Computed values

Q: What does r2SCAN+U give for NaMnMoF6 [P-31c]?
A: The EFG tensor eigenvalue Vzz for Na is 0.32 ×10²¹ V/m², the ηQ(Na) is 0.00, the Na NQCC (absolute value) is 0.814 MHz, the highest NQR transition frequency for Na is 0.407 MHz, the EFG tensor eigenvalue Vzz for Mn is 3.15 ×10²¹ V/m² and the ηQ(Mn) is 0.00.

Task: estimate the AM05 result for La2Ru4ZnGe3 [P-4m2] (remark: doubtful: it includes the strain energy of another functional's geometry).
Answer: ΔEf -0.42 eV atom⁻¹

Q: What does HSE06+BSE give for YTaO4 [I41/amd]?
A: The binding energy Eb of the lowest-energy direct exciton is 1.067 eV, the first bright exciton energy EX is 5.320 eV and the refractive index at 589 nm including excitonic effects is 1.973.

Q: What does DFT-PBEsol give for GaAl2As3 [I-4m2] (-2.4% biaxial strain in the (110) plane) (remark: without LO-TO splitting)?
A: The highest-frequency Γ mode without LO–TO splitting is 388 cm^-1.

Q: What does DFT (r2SCAN) give for Ca4In [I4/m]?
A: The crystal density is 2.466 g/cm^3, the average nearest-neighbor distance is 3.311 Å and the average of the 8 shortest interatomic distances from the In site is 3.311 Å.

Task: estimate the r2SCAN+U result for Li3Mn4PaO12 [Im-3].
Answer: depth of the other spin channel's band edge below the valence band maximum 0.21 eV and fully spin-polarised energy range at the bottom of the conduction band 0.61 eV

Task: estimate the r2SCAN + SOC result for holes in BaYCuSe3 [Cmcm] (remark: The undoped crystal's own electrons and holes change the coefficient by 10 μV/K or more up to 10¹⁸ per cm³ at 900 K, and the second set's often at heavier doping and lower temperature too. Those values hang on the gap, and on giving electrons and holes the same relaxation time. r2SCAN usually makes a gap too narrow. HSE06 gives these bands a gap of 1.68 eV).
Answer: absolute Seebeck coefficient S(T = 300 K) at doping level N = 1e+18 cm⁻³ 450 μV/K, absolute Seebeck coefficient S(T = 300 K) at doping level N = 1e+19 cm⁻³ 260 μV/K, absolute Seebeck coefficient S(T = 300 K) at doping level N = 1e+20 cm⁻³ 119 μV/K and absolute Seebeck coefficient S(T = 300 K) at doping level N = 1e+21 cm⁻³ 46 μV/K

Task: estimate the HSE06 + SOC result for HfNi3 [R-3m].
Answer: S (undoped, τ ∝ 1/DOS, 300 K) 52 μV/K, S (undoped, τ ∝ 1/DOS, 600 K) 108 μV/K and S (undoped, τ ∝ 1/DOS, 900 K) 109 μV/K